| Formula | Symmetry | Case | Theory | Result |
|---|---|---|---|---|
| Ta2Ru5B2P | P4/mbm | - | r2SCAN meta-GGA | shear modulus 157 GPa; Young's modulus 403 GPa; Poisson ratio 0.28; density 12.3 g/cm³; hydrostatic bulk modulus 307 GPa; universal anisotropy index 0.12 |
| AgMnPaS4 | Imma | - | r2SCAN meta-GGA | formation energy -1.25 eV/atom |
| Ti6Sb2S | P-62m | - | r2SCAN meta-GGA | shear modulus 58.6 GPa; Young's modulus 153 GPa; Poisson ratio 0.31; density 6.07 g/cm³; hydrostatic bulk modulus 131 GPa |
| Zr2Si2TeSe | P4mm | substitutional arsenic on the silicon site, 1 out of 8 | HSE06 hybrid DFT | density of states within about 0.4 eV of the Fermi level 0.207 states/eV per atom |
| Y2TiMoO8 | I-4 | - | DFT (PBEsol) | static dielectric constant 19.2 |
| orthorhombic NiGe(101)/orthorhombic GeF2(100) | - | - | r2SCAN+rVV10 | shortest distance across 2.10 Å; interface dipole -0.01 eV |
| LaPt2Si3 | I4/mmm | - | r2SCAN meta-GGA | reflectance (450 nm) 46 %; reflectance (550 nm) 42 %; reflectance (633 nm) 42 %; reflectance (650 nm) 42 % |
| MgNi | Fd-3m | - | r2SCAN meta-GGA | magnetic moment 0.00 μB/atom |
| YAgSe2 | P-42_1m | conduction-band electrons | r2SCAN + SOC | highest power factor over relaxation time (with a coefficient of at least 100 microvolt per K, 300 K) 2.5 ×10¹⁰ W/(m K² s); highest power factor over relaxation time (with a coefficient of at least 100 microvolt per K, 600 K) 29 ×10¹⁰ W/(m K² s) |
| CaSn4Te5 | Immm | - | r2SCAN+rVV10 and r2SCAN | strongest infrared line 12 cm-1; strongest infrared line's intensity 2979 km/mol; total infrared intensity 8729 km/mol; highest polar longitudinal frequency 184 cm-1 |
| Ce2TaNbN6 | P2_1/c | - | r2SCAN + SOC | valence spin splitting 0.00 meV; valence spin splitting coefficient α 0.00 eV Å; conduction spin splitting 0.00 meV; conduction spin splitting coefficient α 0.00 eV Å |
| ZnSbF6 | R-3 | - | r2SCAN meta-GGA | bulk modulus 15 GPa |